First-principles data

PET-OMat-S+D3(BJ) (machine-learned potential) run on Ag3PSe4 in Pmn2_1 finished: unit cell volume = 377.5 Å³, number of formula units Z = 2, volume per atom = 23.59 Å³
MACE-MPA-0 (machine-learned potential) run on galena (lead(II) sulfide) finished: unit cell volume = 218.1 Å³, number of atoms in the cell = 8
DFT (r2SCAN) run on Sn4Nb8W5O39 in P4 finished: unit cell volume = 780.1 Å³, number of formula units Z = 1
r²SCAN+rVV10 run on Y2Pt2AsSb in R3m finished: volume of the conventional unit cell (hexagonal axes) = 407.3 Å³, number of atoms in the cell = 18
DFT (r2SCAN) run on ThZr2N4 in Cmcm finished: cell volume V (28 atoms) = 380.5 Å³
DFT (PBEsol) run on Rh4Ni in I4/m finished: unit cell volume = 129.4 Å³, number of formula units Z = 2, volume per atom = 12.94 Å³
DFT (PBEsol) run on Mo2RhNi5 in Amm2 finished: unit cell volume (16 atoms) = 190.6 Å³
DFT (r2SCAN) run on LiSi2As3 in Cc finished: unit cell volume = 513.1 Å³, number of atoms in the cell = 24
WC run on tetragonal WSi2 in I4/mmm finished: conventional cell volume = 80.91 Å³, number of formula units Z = 2
r²SCAN+U+rVV10 run on Zn3MnO4 in P3m1 finished: volume of the unit cell = 192.8 Å³, number of atoms in the cell = 16
DFT (r2SCAN) run on Zr3Pt2CuInSn2 in Imm2 finished: unit-cell volume = 380.2 Å³, number of formula units Z = 2, volume per atom = 21.12 Å³
DFT (PBEsol) run on copper aluminum ditelluride in I-42d finished: unit cell volume (16 atoms) = 430.5 Å³
DFT-LDA run on AuPbSb in F-43m finished: unit cell volume (12 atoms) = 310.1 Å³
DFT (r2SCAN) run on LuTi3 in P63/mmc finished: conventional cell volume = 158.4 Å³, number of formula units Z = 2
r²SCAN+U run on ZnNiAlO4 in C2/c finished: volume of the unit cell (Z = 4) = 269.4 Å³
r²SCAN+D3(BJ) run on CdGa2Bi2 in Cmmm finished: volume of the conventional unit cell (10 atoms) = 261.2 Å³, volume per atom = 26.12 Å³
DFT (PBE) run on Fe3Mn2Ni7 in Pmmm finished: volume of the unit cell = 138.1 Å³, number of formula units Z = 1, volume per atom = 11.51 Å³
DFT (r2SCAN) run on LaSmSb in P4/nmm finished: unit-cell volume (6 atoms) = 192.8 Å³, volume per atom = 32.13 Å³
DFT (PBEsol) run on CsRbS2 in Imm2 finished: cell volume V = 308.4 Å³, number of formula units Z = 2
rVV10 run on NbTeSe4 in C2/c finished: conventional cell volume (24 atoms) = 624.8 Å³
DFT (PBEsol) run on Rb2AgBiCl6 in Fm-3m finished: unit cell volume (Z = 4) = 1198 Å³
PET-OMat-S (machine-learned potential) run on Li2MgZnH6 in Fm-3m finished: unit cell volume = 397.0 Å³, number of formula units Z = 4
hybrid DFT (HSE06) run on Ru4CuGa5 in P4/mmm finished: unit cell volume = 134.7 Å³, number of atoms in the cell = 10
optB88-vdW run on In2GaAlP4 in P3m1 finished: cell volume = 190.2 Å³, number of atoms in the cell = 8
r²SCAN+rVV10 run on La5CoSb2 in Pbam finished: unit-cell volume (16 atoms) = 488.0 Å³, volume per atom = 30.50 Å³
vdW-DF3-opt2 run on villiaumite (sodium fluoride) finished: unit cell volume (Z = 4) = 99.12 Å³
r²SCAN+rVV10 run on ZrGeTe in I4/mmm finished: volume of the unit cell = 259.8 Å³, number of atoms in the cell = 12
DFT (r2SCAN) run on Y2HfZrRh12 in I4/mmm finished: unit cell volume = 501.5 Å³, number of formula units Z = 2
DFT (PBEsol) run on tantalum hemicarbide in I4/mcm finished: unit cell volume (12 atoms) = 152.9 Å³
DFT (PBEsol) run on V4C3 in Cmmm finished: unit cell volume = 135.5 Å³, number of formula units Z = 2, volume per atom = 9.677 Å³
DFT (PBE) run on ZnPbPSb in I2_12_12_1 finished: unit cell volume (16 atoms) = 466.0 Å³
PET-OMat-S+D3(BJ) (machine-learned potential) run on CoIr3Sb4P4 in P1 finished: unit cell volume = 214.0 Å³, number of atoms in the cell = 12